First-principles data

When monoclinic MgGa₂Se₂S₂ in C2, #5 is calculated with DFT-r2SCAN, the Ga-site bond length averaged over the 4 nearest neighbours is 2.362 Å. We ran r2SCAN shifted to the HSE06 gap on monoclinic K₂BiHgO₄ in C2, #5 and found that its computed offset of the absorption onset above the band gap is 0.21 eV, its optical absorption edge at 10 μm⁻¹ (direct transitions only) is 2.05 eV, its direct absorption coefficient at 589 nm is 20 per μm and its maximum theoretical PV efficiency for a 0.5-micrometer-thick absorber (direct absorption only) is 18.5 %. When tetragonal Fr₅HI₄ in I4, #79 is calculated with r2SCAN+rVV10, the n(H 1s) per atom summed over filled states is 1.6, the occupied H 1s band centre relative to the VBM is -0.09 eV, the n(I 5p) per atom summed over filled states is 5.7 and the occupied I 5p band centre relative to the VBM is -1.62 eV. We ran DFT-r2SCAN on orthorhombic Sc₆NiPd₅ in Immm, #71 (remark: metallic, and in good metals electrons carry most of the heat) and found that its Pugh's ratio B/G is 2.90, its longitudinal speed of sound is 5.08 km/s, its shear-wave speed cs is 2.47 km/s, its Debye sound velocity vD is 2.77 km/s, its TD is 318 K and its minimum lattice contribution to the thermal conductivity is 0.83 W/m·K. When Rb2CaClI3 in Immm is calculated with DFT-PBEsol, the bulk modulus B is 15 GPa. When tetragonal CsCaIBr₂ in I4/mcm, #140 is calculated with DFT-r2SCAN, the r2SCAN-calculated gap in the absence of spin-orbit effects is 5.00 eV. When rhombohedral PdPbI₆ in R3̄m, #166 (-0.75% equibiaxial strain in (0001)) is calculated with DFT-PBEsol, the strain energy is 0.284 meV/atom and the mean biaxial stress (tension positive) is -0.155 GPa. We ran r2SCAN+rVV10 on orthorhombic Cs₂PdBr₂F₂ in Pmm2, #25 and found that its CBM effective mass is 1.50 m_e. We ran DFT-r2SCAN on BaPdPtGa3 in Cmcm and found that its average atomic basin volume of barium from Bader analysis is 28.5 Å³, its average atomic basin volume of palladium from Bader analysis is 22.8 Å³, its average atomic basin volume of platinum from Bader analysis is 28.9 Å³ and its average atomic basin volume of gallium from Bader analysis is 19.3 Å³. We ran DFT-r2SCAN on orthorhombic PtAg₆Au₅ in Immm, #71 and found that its shortest Pt–Au distance is 2.85 Å, its dNN(Ag–Ag) is 2.86 Å and its dNN(Au–Au) is 2.87 Å. When orthorhombic Pd₅Zn₂P in Pbam, #55 is calculated with DFT-r2SCAN, the Im ε_inter at ħω = 0.5 eV is 50, the Im ε_inter at ħω = 0.75 eV is 59, the Im ε_inter at ħω = 1 eV is 41, the Im ε_inter at ħω = 1.25 eV is 32, the Im ε_inter at ħω = 1.5 eV is 27 and the Im ε_inter at ħω = 2 eV is 20. We ran DFT-PBEsol on monoclinic MgZn₂HgSTe₃ in Pm, #6 and found that its ΔHf is -0.48 eV per atom. We ran r2SCAN+U on triclinic Na₂Ni₃O₅ in P1̄, #2 and found that its elastic shear modulus is 91 GPa and its E is 225 GPa. We ran DFT-PBEsol on tetragonal TiCrIr₆ in P4/mmm, #123 and found that its Hill-averaged shear modulus GH is 219.9 GPa, its Young's modulus (Voigt–Reuss–Hill average) is 542.6 GPa, its elastic stiffness constant C11 is 660.1 GPa, its elastic stiffness constant C12 is 121.8 GPa, its elastic stiffness constant C13 is 235.3 GPa and its elastic stiffness constant C33 is 550.1 GPa. When orthorhombic Mo₂C(010) with a body-centered tetragonal In(001) overlayer is calculated with r2SCAN+rVV10, the interfacial work of separation is 2.83 J/m², the shortest nearest-neighbor distance across the interface is 2.37 Å and the work function difference (film minus the substrate) is -0.26 eV. We ran r2SCAN+rVV10 with HSE06 band edges on the NiAs-type RhTe(101̄1)/hexagonal AlN(101̄0) interface (remark: this method failed a lab check: a barrier's change between two metals on one substrate) and found that its n-SBH is 3.02 eV and its p-SBH is 2.63 eV.